Simulation summary

We ran DFT-r2SCAN on Sr₆Au₂N [P2₁/c] and found that its average Bader charge of Sr is 1.17 e, its average Bader charge of Au is -2.47 e and its average Bader charge of N is -2.06 e.

When Fm-3m Ir(100) on Fm-3m MnSe(100) is calculated with r2SCAN+rVV10 with HSE06 band edges (remark: this method failed a lab check: a barrier's change between two metals on one substrate), the Schottky barrier height for electrons is 0.94 eV and the Schottky barrier height for holes is 1.25 eV.

We ran r2SCAN+rVV10 on MgGeP₂(100) grown on MgSiAs₂(100), lattice match 2 and found that its minimum distance across the interface is 2.34 Å.

When p-type transport in La₂O₂(CO₃) (lanthanum oxycarbonate) [C2/c] is calculated with HSE06 with spin–orbit coupling, the peak thermoelectric power factor per relaxation time at 300 K is 13 ×10¹⁰ W/(m K² s), the peak thermoelectric power factor per relaxation time at 600 K is 24 ×10¹⁰ W/(m K² s) and the peak thermoelectric power factor per relaxation time at 900 K is 27 ×10¹⁰ W/(m K² s).

When TiCr₂ [Fd3̄m] (at 600 K) is calculated with DFT-r2SCAN, the median mean free path of heat-carrying phonons is 46 nm, the median vg (heat carriers) is 3.6 km s⁻¹ and the median phonon lifetime (heat-carrying modes) is 12 ps.

We ran DFT-r2SCAN on the Mo₂MnB₂(201) surface [P4/mbm] and found that its E_vac − EF is 4.62 eV.

When Pm-3m NdB6(111) on Fm-3m Cu(100), fit 3 is calculated with r2SCAN+rVV10, the interfacial work of separation is 2.33 J/m2, the minimum interfacial distance is 2.02 Å and the contact potential Vc is -0.521 eV.

When Na₂HgPb [Cmcm] is calculated with DFT-r2SCAN, the elastic stiffness C44 is 10.9 GPa, the elastic stiffness C55 is 10.1 GPa and the elastic stiffness C66 is 9.5 GPa.

We ran DFT-HSE06 on the S_N defect in Al₅₀N₅₀ glass (mean over sites) (remark: this method missed its lab check in oxides; a learned potential made the glass; only 1 of 6 sites gave a value) and found that its E_vert(+2→+1) referenced to the valence band maximum is 0.82 eV and its E_CBM − ε_vert(+2→+1) is 2.65 eV.

When the Li_Ca defect in CaZn₂Sb₂ [P3̄m1] is calculated with r2SCAN+rVV10 with HSE06 band edges, the (−1/0) level relative to the valence band maximum is 0.01 eV and the (−1/0) level's depth below the conduction band minimum is 0.49 eV.

We ran r2SCAN+rVV10 on Sr₂GeTeSe₅ [Cmc2₁] and found that its theoretical density is 5.12 g/cm³.

When Ga₂AlN₂Sb [P6₃mc] is calculated with r2SCAN+rVV10 (remark: doubtful), the D(E) averaged from about 0.4 eV below to about 0.4 eV above EF is 0.180 states/eV per atom.

When stannite-type copper zinc germanium sulfide (+3% shear strain between [001] and [100]) is calculated with DFT-r2SCAN, the mean NN distance is 2.271 Å, the distance from germanium to the closest atom in its first coordination shell is 2.249 Å and the maximum first-shell bond length around germanium is 2.261 Å.

When GdCl₄ [C2/m] is calculated with r2SCAN+rVV10, the theoretical smallest valence-to-conduction band separation at the same k-point is 3.20 eV.

When the Ta₂O₅(110)/MoO₃(100) interface is calculated with r2SCAN+rVV10 with HSE06 band edges, the valence band discontinuity ΔEv (positive if higher in Ta₂O₅) is 2.30 eV and the conduction band discontinuity ΔEc (positive if higher in Ta₂O₅) is 3.78 eV.

We ran r2SCAN shifted to the HSE06 gap on RbLiSO₄ (lithium rubidium sulfate) [P2₁/c] and found that its photon energy at which the direct absorption coefficient reaches 1 μm⁻¹ is 8.42 eV, its theoretical blueshift of the absorption onset from the bandgap is 1.20 eV, its photon energy at which the direct absorption coefficient reaches 10 μm⁻¹ is 9.22 eV, its linear absorption coefficient (direct transitions, 589 nm) is 0.00 per μm and its ideal solar cell efficiency η (thickness L = 0.5 μm, direct absorption) is 0.0 %.

When Bi₂FeAlO₆ [R3] is calculated with r2SCAN+U, the 1D u_rms(Bi) at 298 K is 0.083 Å, the 1D u_rms(Fe) at 298 K is 0.073 Å, the 1D u_rms(Al) at 298 K is 0.069 Å and the 1D u_rms(O) at 298 K is 0.085 Å.

We ran DFT-r2SCAN on BaCu₆Te₆S [P2] and found that its DOS at EF with SOC is 0.03 per eV per atom.

We ran HSE06+BSE on Rb₂TiBrCl₅ [I4mm] (+2.25% uniaxial strain along [110]) and found that its binding energy of the lowest zero-momentum exciton is 1.831 eV and its lowest bright exciton energy is 1.656 eV.

We ran DFT-r2SCAN on Co₁₂CuPd₃ [P6̄m2] and found that its enthalpy of formation is 0.05 eV/atom.

We ran rVV10 on ScInS₃ [P2₁/m] (-0.75% uniaxial strain along [010]) and found that its lowest Γ-point phonon frequency excluding acoustic modes (imaginary reported as negative) is 29.19 cm^-1.

When Zr₃Zn₃Ga₂ [Cmcm] is calculated with DFT-r2SCAN, the average Bader volume of Zr is 16.3 Å^3, the average Bader volume of Zn is 17.8 Å^3 and the average Bader volume of Ga is 19.4 Å^3.

When Cs₃PaSe₄ [Cmmm] is calculated with r2SCAN+rVV10 shifted to the HSE06 gap, the refractive index in the long-wavelength limit is 2.17, the ion-clamped dielectric constant is 4.70, the RI at 589 nm is 2.35, the static electronic birefringence is 0.190, the birefringence value (Δn) at λ = 589 nm is 0.267 and the photon energy at which the direct absorption coefficient reaches 1 μm⁻¹ is 2.48 eV.

When Mg₁₄CdZnO₁₆ [P4/mmm] is calculated with DFT-r2SCAN, the band center of the strongest IR absorption is 350 cm^-1, the IIR of the strongest band is 5849 km/mol, the sum of IR intensities is 19377 km/mol and the highest LO frequency of the IR-active modes is 709 cm^-1.

We ran PBEsol+DMFT at 600 K with a fixed double counting on τ-MnAl [P4/mmm] (double counting: fixed, bands: pbesol, kelvin: 600) and found that its share of the density of states projected onto magnetic ions at the poorer gap edge in dynamical mean-field theory (0 if there is no gap or a wide band sets it) is 0.00 %.

When MgMnF₅ [P1̄] is calculated with r2SCAN+U, the electron occupation of the 3d subshell per manganese atom is 4.7, the mean energy of the filled manganese 3d states measured from the valence band edge is -3.43 eV, the electron occupation of the 2p subshell per fluorine atom is 5.7 and the mean energy of the filled fluorine 2p states measured from the valence band edge is -3.52 eV.

When LaTiSbO₆ [P312] is calculated with r2SCAN shifted to the HSE06 gap, the refractive index in the long-wavelength limit is 1.99, the ion-clamped dielectric constant is 3.95, the RI at 589 nm is 2.03, the static electronic birefringence is 0.064, the birefringence value (Δn) at λ = 589 nm is 0.070 and the Abbe number (νd) is 32.

We ran SevenNet-l3i5 (machine-learned potential) on YLuSi₂O₇ [C2] and found that its GH is 62.14 GPa, its Young's modulus E in the Hill approximation is 163.1 GPa, its highest Γ-point phonon frequency of the simulation cell is 1045 cm^-1, its ΔE_mix vs. C2/m Y₂Si₂O₇ and C2/m Lu₂Si₂O₇ is -0.448 meV/atom, its polycrystalline Poisson's ratio ν (Hill average) is 0.312 and its polycrystalline longitudinal sound velocity is 6.745 km s⁻¹.

We ran r2SCAN+rVV10 on Cs₂Se₂O₅ [Cm] and found that its elastic stiffness C44 is 12.9 GPa, its elastic stiffness C55 is 13.2 GPa, its elastic stiffness C66 is 11.0 GPa, its elastic stiffness C15 is -2.0 GPa, its elastic stiffness C25 is 0.5 GPa and its elastic stiffness C35 is -4.7 GPa.

We ran DFT-PBEsol on TiNbAl₆ [C2/m] and found that its D(E) averaged from about 0.2 eV below to about 0.2 eV above EF is 0.335 states/eV per atom.

When BaAuAs [P6₃/mmc] is calculated with r2SCAN-L, the enthalpy of formation is -1.03 eV/atom.

When p-type transport in MgHg₂Cd₂Te₅ [I4̄m2] is calculated with r2SCAN with spin–orbit coupling (remark: The undoped crystal's own electrons and holes change the coefficient by 10 μV/K or more up to 10¹⁸ per cm³ at 600 K and up to 10¹⁹ at 900 K, and the second set's often at heavier doping and lower temperature too. Those values, of which some even have their sign reversed, hang on the gap, and on giving electrons and holes the same relaxation time. r2SCAN usually makes a gap too narrow. HSE06 gives these bands a gap of 0.77 eV), the Seebeck coefficient S at T = 600 K and doping concentration 1e+18 cm⁻³ is 471 μV K⁻¹, the Seebeck coefficient S at T = 600 K and doping concentration 1e+19 cm⁻³ is 364 μV K⁻¹, the Seebeck coefficient S at T = 600 K and doping concentration 1e+20 cm⁻³ is 182 μV K⁻¹ and the Seebeck coefficient S at T = 600 K and doping concentration 1e+21 cm⁻³ is 56 μV K⁻¹.